Crystal, Space group, System, Theory, Remark, Result
ZnInGaO₄ (IGZO), No. 160, substitutional W on the In site (W_In), HSE, further charges may be stable, luminescence band width at 300 K for capture of a hole by the defect with charge +2 0.66 eV
Cu6TaNbSe8, F-43m, Pr on Cu's site, r2SCAN with HSE06 band edges, further charges may be stable, luminescence band width at 300 K for capture of an electron by the defect with charge +2 0.23 eV
LiGeBO4, I-4, Mn on Li's site, r2SCAN with HSE06 band edges, further charges may be stable, luminescence band width at 300 K for capture of an electron by the defect with charge +2 0.81 eV
3R-molybdenum(IV) selenide, -, "substitutional F on the Se site (F_Se), Wyckoff position 3a (0, 0, 0.25)", r2SCAN+rVV10 with HSE06 band edges, -, luminescence band width at 300 K for capture of a hole by the defect with charge 0 0.33 eV
Ba1 F5 Ga1, No. 19, "F-site vacancy (V_F), Wyckoff position 4a (0.12, 0.65, 0.17)", r2SCAN with HSE06 band edges, further charges may be stable, luminescence band width at 300 K for capture of a hole by the defect with charge -1 0.91 eV
CaH₂P₂O₇ (calcium dihydrogen pyrophosphate), No. 15, "substitutional S on the O site (S_O), Wyckoff position 4e at (0, 0.53, 0.25)", r2SCAN with HSE06 band edges, further charges may be stable, luminescence band width at 300 K for capture of an electron by the defect with charge +1 0.83 eV
spurrite (Ca₅Si₂O₈(CO₃)), -, Ca interstitial (Caᵢ), r2SCAN with HSE06 band edges, further charges may be stable, luminescence band width at 300 K for capture of a hole by the defect with charge +1 1.14 eV
Ba1 S4 Sn1 Zn1, No. 43, "substitutional K on the Ba site (K_Ba), Wyckoff position 8a (0, 0, 0.5)", r2SCAN+rVV10 with HSE06 band edges, further charges may be stable, luminescence band width at 300 K for capture of an electron by the defect with charge 0 0.43 eV
wurtzite aluminium nitride, No. 186, substitutional Mo on the Al site (Mo_Al), r2SCAN with HSE06 band edges, -, luminescence band width at 300 K for capture of an electron by the defect with charge +2 0.66 eV
Ba1 Ca2 Mg1 O8 Si2, No. 147, substitutional K on the Ba site (K_Ba), r2SCAN with HSE06 band edges, further charges may be stable, luminescence band width at 300 K for capture of an electron by the defect with charge 0 0.82 eV
O11 P2 W2, No. 62, "substitutional C on the O site (C_O), Wyckoff position 4c at (0.33, 0.25, 0.52)", r2SCAN with HSE06 band edges, further charges may be stable, luminescence band width at 300 K for capture of a hole by the defect with charge +1 0.85 eV
delafossite copper scandium oxide, No. 166, O-site vacancy (V_O), r2SCAN with HSE06 band edges, further charges may be stable, luminescence band width at 300 K for capture of an electron by the defect with charge +1 0.43 eV
Ba2 O6 Sr1 Te1, No. 148, substitutional F on the O site (F_O), r2SCAN with HSE06 band edges, -, luminescence band width at 300 K for capture of a hole by the defect with charge -1 0.75 eV
MgAl2TiO6, R3, "O vacancy, site 9b at 0.06 0.7 0.28", r2SCAN with HSE06 band edges, further charges may be stable, luminescence band width at 300 K for capture of a hole by the defect with charge +1 0.70 eV
Mg2CdZnO4, I-42m, N on O's site, r2SCAN with HSE06 band edges, -, luminescence band width at 300 K for capture of a hole by the defect with charge -1 0.47 eV
K3VO3S, P21/m, "S on O's site, site 2e at 0.69 0.25 0.52", r2SCAN with HSE06 band edges, further charges may be stable, luminescence band width at 300 K for capture of an electron by the defect with charge +1 0.54 eV
Na4GeO4, P-1, "N on O's site, site 2i at 0.35 0.85 0.93", r2SCAN with HSE06 band edges, -, luminescence band width at 300 K for capture of a hole by the defect with charge -1 0.64 eV
O20 Sn9 Ti1, No. 12, "substitutional Cl on the O site (Cl_O), 4i site at (0.06, 0, 0.25)", r2SCAN with HSE06 band edges, further charges may be stable, luminescence band width at 300 K for capture of a hole by the defect with charge 0 0.60 eV
TbBi2O4Br, P4/mmm, Bi on Tb's site, r2SCAN with HSE06 band edges, further charges may be stable, luminescence band width at 300 K for capture of an electron by the defect with charge +1 0.52 eV
Bi1 O6 V1 Zn2, No. 2, substitutional Tb on the Bi site (Tb_Bi), r2SCAN with HSE06 band edges, -, luminescence band width at 300 K for capture of an electron by the defect with charge +1 0.54 eV
Be2 N2 Sr1, No. 140, substitutional Eu on the Sr site (Eu_Sr), r2SCAN with HSE06 band edges, -, luminescence band width at 300 K for capture of an electron by the defect with charge +1 0.45 eV
Ca4 Mg1 N6 Si2, No. 70, "Ca-site vacancy (V_Ca), Wyckoff site 16g, x = 0.12, y = 0.12, z = 0.47", r2SCAN with HSE06 band edges, further charges may be stable, luminescence band width at 300 K for capture of an electron by the defect with charge -1 0.50 eV
Cu4 S16 Zr7, No. 160, "substitutional vanadium on the Zr site, Wyckoff position 9b at (0.16, 0.84, 0.39)", r2SCAN with HSE06 band edges, -, luminescence band width at 300 K for capture of a hole by the defect with charge -1 0.26 eV
orthorhombic perovskite bismuth indate, No. 33, "O-site vacancy (V_O), Wyckoff position 4a (0.17, 0.16, 0.23)", r2SCAN with HSE06 band edges, further charges may be stable, luminescence band width at 300 K for capture of a hole by the defect with charge 0 0.56 eV
O9 P2 Ti2, No. 2, "substitutional vanadium on the Ti site, 2i site at (0.14, 0.38, 0.31)", r2SCAN with HSE06 band edges, -, luminescence band width at 300 K for capture of a hole by the defect with charge 0 0.81 eV
Ba3 P4 Sn2, No. 14, "substitutional Ge on the P site (Ge_P), Wyckoff position 4e at (0.47, 0.07, 0.28)", r2SCAN+rVV10 with HSE06 band edges, -, luminescence band width at 300 K for capture of an electron by the defect with charge 0 0.23 eV
stibioclaudetite (SbAsO3), P21/c, "O vacancy, site 4e at 0.14 0.21 0.57", r2SCAN+rVV10 with HSE06 band edges, further charges may be stable, luminescence band width at 300 K for capture of an electron by the defect with charge +2 0.73 eV
Li3 S4 Ti1 Tl1, No. 215, substitutional Mg on the Li site (Mg_Li), r2SCAN+rVV10 with HSE06 band edges, -, luminescence band width at 300 K for capture of a hole by the defect with charge 0 0.31 eV
ThNBr (thorium nitride bromide), No. 129, Br-site vacancy (V_Br), r2SCAN+rVV10 with HSE06 band edges, further charges may be stable, luminescence band width at 300 K for capture of a hole by the defect with charge 0 0.43 eV
MgSeO4, Pnma, interstitial O, r2SCAN with HSE06 band edges, -, luminescence band width at 300 K for capture of a hole by the defect with charge -2 0.70 eV
perovskite lanthanum indium oxide, -, La-site vacancy (V_La), r2SCAN with HSE06 band edges, further charges may be stable, luminescence band width at 300 K for capture of an electron by the defect with charge -2 0.58 eV
ferroelectric lithium metaniobate, -, substitutional B on the Li site (B_Li), r2SCAN with HSE06 band edges, further charges may be stable, luminescence band width at 300 K for capture of a hole by the defect with charge +1 0.65 eV